Computed values

Au8Zn2Ga (No. 12) by r2SCAN -> E above hull 24 meV atom⁻¹, cohesive energy of the solid 3.14 eV/atom, density of states at the Fermi level 0.26 per eV per atom, γ_bare 6.6 mJ/(mol K²), ρ_calc 15.77 g cm⁻³, formation energy per atom including spin-orbit coupling -0.130 eV/atom
K3NpZr2S6 (C2/m) by r2SCAN -> E above hull 26 meV atom⁻¹, cohesive energy of the solid 4.81 eV/atom, density of states at the Fermi level 0.19 per eV per atom, γ_bare 5.5 mJ/(mol K²), ρ_calc 4.19 g cm⁻³, formation energy per atom including spin-orbit coupling -1.796 eV/atom
CsMo3Te3 (P63/m) by r2SCAN+rVV10 -> E above hull 0.0 meV atom⁻¹, cohesive energy of the solid 4.36 eV/atom, density of states at the Fermi level 0.12 per eV per atom, γ_bare 2.03 mJ/(mol K²), ρ_calc 6.53 g cm⁻³, formation energy per atom including spin-orbit coupling -0.601 eV/atom
LaPt2GaAl (No. 119) by r2SCAN -> E above hull 19 meV atom⁻¹, cohesive energy of the solid 5.47 eV/atom, density of states at the Fermi level 0.61 per eV per atom, γ_bare 7.20 mJ/(mol K²), ρ_calc 10.52 g cm⁻³, formation energy per atom including spin-orbit coupling -1.105 eV/atom
La3Se2S (No. 164) by r2SCAN+rVV10 -> E above hull 3 meV atom⁻¹, cohesive energy of the solid 5.86 eV/atom, density of states at the Fermi level 0.60 per eV per atom, γ_bare 8.52 mJ/(mol K²), ρ_calc 6.19 g cm⁻³
VRu3P2 (No. 26) by r2SCAN -> E above hull 0.0 meV atom⁻¹, cohesive energy of the solid 5.72 eV/atom, density of states at the Fermi level 0.26 per eV per atom, γ_bare 3.72 mJ/(mol K²), ρ_calc 8.79 g cm⁻³
La3Rh2Ga3 (No. 189) by r2SCAN -> E above hull 139 meV atom⁻¹, cohesive energy of the solid 4.60 eV/atom, density of states at the Fermi level 0.82 per eV per atom, γ_bare 15.44 mJ/(mol K²), ρ_calc 6.96 g cm⁻³
ZrTa2Ir9 (No. 123) by r2SCAN -> E above hull 0.0 meV atom⁻¹, cohesive energy of the solid 7.92 eV/atom, density of states at the Fermi level 0.40 per eV per atom, γ_bare 11.4 mJ/(mol K²), ρ_calc 20.1 g cm⁻³, formation energy per atom including spin-orbit coupling -0.772 eV/atom